First-principles data

When SnW₂Se₆ (Pc, #7) is calculated with r²SCAN+rVV10, the volume of the unit cell is 434.3 Å³ and the number of formula units Z is 2.
When WSeS (P-6m2, #187) is calculated with r²SCAN+rVV10, the volume of the unit cell (Z = 6) is 348.3 Å³.
When C (R-3m) is calculated with GFN1-xTB (tight binding), the volume of the unit cell (hexagonal axes) is 104.3 Å³ and the number of atoms in the cell is 12.
We ran PET-MAD-S 1.6 (machine-learned potential) on PdAu (R-3m, #166) and found that its volume of the unit cell (hexagonal axes) is 97.79 Å³ and its number of atoms in the cell is 6.